{"compound": "AgGa2Sc2", "space_group": "C2/m", "method": "r²SCAN", "permittivity at 633 nm (ε1)": -1.5, "permittivity at 633 nm (ε2)": 14}
{"compound": "AgAl4Ba2Zn3", "space_group": "P-4m2", "method": "r²SCAN", "permittivity at 633 nm (ε1)": -2.0, "permittivity at 633 nm (ε2)": 20}
{"compound": "Au5MgPd6", "space_group": "Immm", "method": "r²SCAN", "permittivity at 633 nm (ε1)": -7.4, "permittivity at 633 nm (ε2)": 17}
{"compound": "As3Ca2CuPd4", "space_group": "P-4m2", "method": "r²SCAN", "permittivity at 633 nm (ε1)": -3.1, "permittivity at 633 nm (ε2)": 13}
{"compound": "ordered In1.75Ga0.25Bi", "space_group": "C2/m", "method": "r2SCAN+rVV10", "permittivity at 633 nm (ε1)": -16, "permittivity at 633 nm (ε2)": 22}
{"compound": "B4RuSc", "space_group": "Pbam", "method": "r²SCAN", "permittivity at 633 nm (ε1)": 8.8, "permittivity at 633 nm (ε2)": 15}
{"compound": "AuNi2Pt", "space_group": "P4/mmm", "method": "r²SCAN", "permittivity at 633 nm (ε1)": -14, "permittivity at 633 nm (ε2)": 17}
{"compound": "As2C2HfNb3", "space_group": "P3m1", "method": "r²SCAN", "permittivity at 633 nm (ε1)": -0.33, "permittivity at 633 nm (ε2)": 23}
{"compound": "Ca4CuZn3", "space_group": "Pmm2", "method": "r²SCAN", "permittivity at 633 nm (ε1)": -11, "permittivity at 633 nm (ε2)": 7.3}
{"compound": "Ca3In2Ni4", "space_group": "C2/m", "method": "r²SCAN", "permittivity at 633 nm (ε1)": -4.6, "permittivity at 633 nm (ε2)": 14}
{"compound": "B12SrY", "space_group": "Fm-3m", "method": "r²SCAN", "permittivity at 633 nm (ε1)": 4.2, "permittivity at 633 nm (ε2)": 1.1}
{"compound": "CuPd6Rh", "space_group": "P4/mmm", "method": "r²SCAN", "permittivity at 633 nm (ε1)": -18, "permittivity at 633 nm (ε2)": 22}
{"compound": "CuGa3Y2", "space_group": "Pmm2", "method": "r²SCAN", "permittivity at 633 nm (ε1)": -4.5, "permittivity at 633 nm (ε2)": 15}
{"compound": "CuO4Sr2", "space_group": "I4/mmm", "method": "r²SCAN", "permittivity at 633 nm (ε1)": 0.02, "permittivity at 633 nm (ε2)": 5.7}
{"compound": "CrRh4", "space_group": "I4/m", "method": "r²SCAN", "permittivity at 633 nm (ε1)": -26, "permittivity at 633 nm (ε2)": 41}
{"compound": "Mn2AlC", "space_group": "R3m", "method": "r²SCAN", "permittivity at 633 nm (ε1)": 9.9, "permittivity at 633 nm (ε2)": 26}
{"compound": "AsP2Sc3", "space_group": "P-3m1", "method": "r²SCAN", "permittivity at 633 nm (ε1)": 8.7, "permittivity at 633 nm (ε2)": 13}
{"compound": "In2Nb4Ta5", "space_group": "C2/m", "method": "r²SCAN", "permittivity at 633 nm (ε1)": -1.6, "permittivity at 633 nm (ε2)": 24}
{"compound": "CaInSn4", "space_group": "Cmmm", "method": "r²SCAN", "permittivity at 633 nm (ε1)": -24, "permittivity at 633 nm (ε2)": 25}
{"compound": "Au5PtY6", "space_group": "Immm", "method": "r²SCAN", "permittivity at 633 nm (ε1)": -3.2, "permittivity at 633 nm (ε2)": 5.0}
{"compound": "Bi6Ca4Rh7", "space_group": "Im-3m", "method": "r²SCAN", "permittivity at 633 nm (ε1)": -5.4, "permittivity at 633 nm (ε2)": 19}
{"compound": "Ca2Ni12P7", "space_group": "P-6", "method": "r²SCAN", "permittivity at 633 nm (ε1)": -2.5, "permittivity at 633 nm (ε2)": 16}
{"compound": "Mo3Se3Tl", "space_group": "P6_3/m", "method": "r²SCAN", "permittivity at 633 nm (ε1)": 19, "permittivity at 633 nm (ε2)": 4.1}
{"compound": "In2Pt3ZnZr3", "space_group": "Amm2", "method": "r²SCAN", "permittivity at 633 nm (ε1)": 8.2, "permittivity at 633 nm (ε2)": 29}
{"compound": "AgAl3Sr2Zn4", "space_group": "P-4m2", "method": "r²SCAN", "permittivity at 633 nm (ε1)": -9.0, "permittivity at 633 nm (ε2)": 17}
{"compound": "CuY2Zn", "space_group": "P4/mmm", "method": "r²SCAN", "permittivity at 633 nm (ε1)": -1.4, "permittivity at 633 nm (ε2)": 12}
{"compound": "SrCa5Mg4", "space_group": "P4/mmm", "method": "r²SCAN", "permittivity at 633 nm (ε1)": -6.8, "permittivity at 633 nm (ε2)": 7.6}
{"compound": "NiIr2Ge3", "space_group": "R-3c", "method": "r²SCAN", "permittivity at 633 nm (ε1)": -8.7, "permittivity at 633 nm (ε2)": 17}
{"compound": "LaRh3As", "space_group": "I4mm", "method": "r²SCAN", "permittivity at 633 nm (ε1)": 0.23, "permittivity at 633 nm (ε2)": 22}
{"compound": "fluorite-type PtAl2", "space_group": "Fm-3m", "method": "r²SCAN", "permittivity at 633 nm (ε1)": -16, "permittivity at 633 nm (ε2)": 4.7}
{"compound": "BaCuPdSn2", "space_group": "P4/nmm", "method": "r²SCAN", "permittivity at 633 nm (ε1)": -9.2, "permittivity at 633 nm (ε2)": 12}
{"compound": "B2NiRh3", "space_group": "C2/m", "method": "r²SCAN", "permittivity at 633 nm (ε1)": -6.7, "permittivity at 633 nm (ε2)": 17}